First-principles data

Within PET-MAD-S 1.6 (machine-learned potential), Cs$_{2}$PdZnBr$_{6}$ (space group I4/mmm) is found to have a formation enthalpy of -1.37 eV atom⁻¹.
Within r2SCAN, MnNiIrGa (space group I-4m2) is found to have a formation enthalpy of -0.47 eV atom⁻¹.
Sr3Sn2O5S2 (space group I4/mmm) was studied in r2SCAN+rVV10, where its formation enthalpy equals -2.36 eV atom⁻¹.
Within r2SCAN, MnCo2Tl3 (space group P4/mmm) (remark: doubtful) is found to have a formation enthalpy of 0.56 eV atom⁻¹.
Au4Sn3Bi (space group Cmmm) was studied in r2SCAN, where its formation enthalpy equals -0.06 eV atom⁻¹.
Within r2SCAN, PbNpIrO$_{6}$ (space group P-31c) is found to have a formation enthalpy of -1.88 eV atom⁻¹.
Within r2SCAN, CePN$_{3}$ (space group Cmcm) is found to have a formation enthalpy of -1.30 eV atom⁻¹.
filled skutterudite Fe₄CeP₁₂ was studied in BEEF-vdW, where its formation enthalpy equals -0.59 eV atom⁻¹.
GeIrS (space group P2$_{1}$/c) was studied in r2SCAN+rVV10, where its formation enthalpy equals -0.54 eV atom⁻¹.
Within HSE06, Zn5SSe4 (space group R3m) (remark: doubtful: it includes the strain energy of another functional's geometry) is found to have a formation enthalpy of -0.89 eV atom⁻¹.
Sr2Pd3Ga4Al (space group P-4m2) was studied in r2SCAN, where its formation enthalpy equals -0.67 eV atom⁻¹.
Within r2SCAN, monazite-type SrCrO$_{4}$ is found to have a formation enthalpy of -2.55 eV atom⁻¹. When it is measured, the formation enthalpy is -1435 kJ/mol (monoclinic).
Sc3BiTe2 (space group I4/mmm) was studied in TM (remark: doubtful: it includes the strain energy of another functional's geometry), where its formation enthalpy equals -1.02 eV atom⁻¹.
Ta$_{6}$VW (space group Cmmm) was studied in r2SCAN, where its formation enthalpy equals -0.01 eV atom⁻¹.
Ga$_{2}$STe$_{2}$ (space group I4$_{1}$md) was studied in LDA, where its formation enthalpy equals -0.35 eV atom⁻¹.
TaReC (space group P4/nmm) was studied in r2SCAN, where its formation enthalpy equals -0.50 eV atom⁻¹.